Computed values

Within DFT-r2SCAN, antiperovskite Y3TlC [Pm-3m] is found to have a unit cell volume (5 atoms) of 118.3 Å³. Within PBE+D3(BJ), As8Se9 [No. 166] is found to have a unit cell volume (hexagonal axes) of 1129 Å³ and a number of atoms in the cell of 51. Al3S4 [No. 12] was studied in r2SCAN+D4, where its unit cell volume equals 242.0 Å³, its number of formula units Z equals 2 and its volume per atom equals 17.28 Å³. Al6Co2IrTi3 [No. 65] was studied in DFT-r2SCAN, where its unit cell volume equals 337.7 Å³ and its number of formula units Z equals 2. Within GFN1-xTB (tight binding), V2N (divanadium nitride) [No. 136] is found to have a unit cell volume of 62.54 Å³, a number of atoms in the cell of 6 and a volume per atom of 10.42 Å³. Within rVV10, Ag2I6Te [No. 148] is found to have a unit cell volume (hexagonal axes, Z = 3) of 971.2 Å³. Mg2BiPO6 [Cmcm] was studied in SOGGA11, where its unit cell volume equals 542.9 Å³, its number of formula units Z equals 4 and its volume per atom equals 13.57 Å³. LiO6Rb [No. 12] was studied in MACE-MPA-0 (machine-learned potential) (remark: doubtful: it relaxed to a cell whose proportions differ from the given one's by over 8%), where its unit cell volume equals 256.0 Å³ and its number of formula units Z equals 2. HgS (mercury sulfide) [No. 186] was studied in Stillinger-Weber (force field), where its unit cell volume (Z = 4) equals 201.0 Å³. Within vdW-DF2, AlGaGe2Nb7Ta [No. 1] is found to have a unit cell volume of 218.1 Å³, a number of formula units Z of 1 and a volume per atom of 18.18 Å³. Within DFT-r2SCAN, ordered MgSe0.5Te0.5 [No. 156] is found to have a unit cell volume of 119.2 Å³ and a number of atoms in the cell of 4. Co4In3Y2 [No. 164] was studied in DFT-PBEsol, where its unit cell volume (Z = 1) equals 152.5 Å³ and its volume per atom equals 16.95 Å³. α-Zr [P63/mmc] was studied in DFT (LDA), where its unit cell volume equals 43.41 Å³ and its number of atoms in the cell equals 2. Within PET-OMat-S (machine-learned potential), Cs2NaInCl6 (cesium sodium indium chloride) [No. 225] is found to have a unit cell volume of 1244 Å³ and a number of atoms in the cell of 40. Within rev-vdW-DF2, ScTaC [P3m1] is found to have a unit cell volume (Z = 1) of 45.12 Å³. SnO2 (tin dioxide) [No. 62] was studied in DFT-PBEsol, where its unit cell volume (Z = 8) equals 329.8 Å³. C18H15NO2 [No. 4] was studied in r2SCAN+D4 (remark: doubtful: the cell isn't fully relaxed), where its unit cell volume equals 667.2 Å³ and its number of atoms in the cell equals 72. C2N3V2W3 [No. 187] was studied in DFT (LDA), where its unit cell volume equals 94.68 Å³ and its number of formula units Z equals 1. Cl4Na3Tl [No. 221] was studied in DFT-r2SCAN, where its unit cell volume equals 210.8 Å³ and its number of atoms in the cell equals 8. Be2CdSSe2 [No. 36] was studied in DFT-PBEsol, where its unit cell volume equals 454.1 Å³, its number of atoms in the cell equals 24 and its volume per atom equals 18.92 Å³. Within r2SCAN+D4, H2SeSi [No. 14] is found to have a unit cell volume (Z = 4) of 263.0 Å³. AsKSSn [No. 156] was studied in DFT-r2SCAN, where its unit cell volume equals 121.6 Å³ and its number of atoms in the cell equals 4. InLaSb2 [No. 123] was studied in r2SCAN+rVV10, where its unit cell volume (4 atoms) equals 110.4 Å³ and its volume per atom equals 27.61 Å³. Mg3ZnS4 [Pm-3m] was studied in DFT-PBE, where its unit cell volume equals 143.4 Å³ and its number of atoms in the cell equals 8.